Computed values

Formula  Symmetry  Case  Functional  Result
LuHf2NbO8  I-4  -  MACE-MPA-0 (machine-learned potential)  softest optical mode frequency at q = 0 (negative if unstable) 86.96 1/cm
Ta4Ni2N  Fd-3m  Ni–Ta antisite pair, charge: 0  r2SCAN  site-exchange energy for two neighboring atoms 1.98 eV